Calculated properties

[DFT (r2SCAN)] MoCrB4 (P6/mmm): mass per unit volume = 6.36 g/cm^3, energy above the convex hull of competing phases = 50 meV atom⁻¹, cohesive energy (E_coh) = 6.00 eV per atom, total density of states (TDOS) at EF = 0.28 per eV per atom
[DFT (r2SCAN)] tetragonal AlCuRh (No. 99): mass per unit volume = 8.43 g/cm^3, energy above the convex hull of competing phases = 75 meV atom⁻¹, cohesive energy (E_coh) = 5.01 eV per atom, total density of states (TDOS) at EF = 0.34 per eV per atom
[DFT (r2SCAN)] tetragonal InLiPd₂ (No. 139): mass per unit volume = 8.96 g/cm^3, cohesive energy (E_coh) = 3.68 eV per atom, total density of states (TDOS) at EF = 0.226 per eV per atom
[DFT (r2SCAN)] GeMgO₃ ilmenite: mass per unit volume = 4.96 g/cm^3, energy above the convex hull of competing phases = 9 meV atom⁻¹, cohesive energy (E_coh) = 5.16 eV per atom; vs measured: density 4.97 g/cm³ (ilmenite)
[DFT (PBE)] hexagonal BMnW (No. 189): mass per unit volume = 13.09 g/cm^3, energy above the convex hull of competing phases = -36 meV atom⁻¹, cohesive energy (E_coh) = 6.58 eV per atom, total density of states (TDOS) at EF = 0.68 per eV per atom
[DFT (PBE)] orthorhombic CoPS (No. 31): mass per unit volume = 4.97 g/cm^3, energy above the convex hull of competing phases = 7 meV atom⁻¹, cohesive energy (E_coh) = 4.44 eV per atom; vs measured: CoPS (pyrite-type derivative): density 5.08 g/cm³ (298 K, tetragonal, X-ray density)
[r2SCAN+rVV10] orthorhombic Mg₃Se₄Tl₂ (No. 72): mass per unit volume = 5.36 g/cm^3, energy above the convex hull of competing phases = 73 meV atom⁻¹, cohesive energy (E_coh) = 3.38 eV per atom
[r2SCAN+rVV10] elpasolite Br₆Cs₂LaNa: mass per unit volume = 4.00 g/cm^3, energy above the convex hull of competing phases = 24 meV atom⁻¹, cohesive energy (E_coh) = 3.69 eV per atom; vs measured: Br6Cs2LaNa (elpasolite): density 3.93 g/cm³ (single crystal, Ce-doped)
[DFT (PBE)] monoclinic CCl₂N₂Sr₂ (No. 12): mass per unit volume = 3.13 g/cm^3, energy above the convex hull of competing phases = -26 meV atom⁻¹, cohesive energy (E_coh) = 5.10 eV per atom
[DFT (r2SCAN)] tetragonal Ca₂SbTl₅ (No. 123): mass per unit volume = 8.94 g/cm^3, energy above the convex hull of competing phases = 105 meV atom⁻¹, cohesive energy (E_coh) = 2.49 eV per atom, total density of states (TDOS) at EF = 0.58 per eV per atom
[DFT (r2SCAN)] fergusonite LaNbO4 (C2/c): mass per unit volume = 5.85 g/cm^3, energy above the convex hull of competing phases = -97 meV atom⁻¹, cohesive energy (E_coh) = 7.05 eV per atom; vs measured: density 5.906 g/cm³ (monoclinic, powder, X-ray density, XRD unit cell)
[r2SCAN+rVV10] cubic Ni₃Sb₄U₃ (No. 220): mass per unit volume = 11.05 g/cm^3, energy above the convex hull of competing phases = -109 meV atom⁻¹, cohesive energy (E_coh) = 5.02 eV per atom
[DFT (PBE)] GdAsTe (P-62m): mass per unit volume = 7.62 g/cm^3, energy above the convex hull of competing phases = 395 meV atom⁻¹, cohesive energy (E_coh) = 3.84 eV per atom, total density of states (TDOS) at EF = 0.82 per eV per atom
[DFT (r2SCAN)] orthorhombic AuH₃Mg₃Pt₂ (No. 47): mass per unit volume = 10.03 g/cm^3, cohesive energy (E_coh) = 3.47 eV per atom, total density of states (TDOS) at EF = 0.19 per eV per atom
[r2SCAN+rVV10] orthorhombic S₃SiSr (No. 19): mass per unit volume = 2.98 g/cm^3, energy above the convex hull of competing phases = 17 meV atom⁻¹, cohesive energy (E_coh) = 4.69 eV per atom
[r2SCAN+rVV10] orthorhombic As₂Ca₅Ge (No. 63): mass per unit volume = 3.28 g/cm^3, cohesive energy (E_coh) = 3.79 eV per atom, total density of states (TDOS) at EF = 0.042 per eV per atom